- glassy (Al₂O₃)₀.₅₅(B₂O₃)₀.₄₅: r2SCAN+rVV10 (remark: a learned potential made the glass) vibrational entropy S_vib at room temperature 1.50 k_B per atom, zero-point energy 109 meV per atom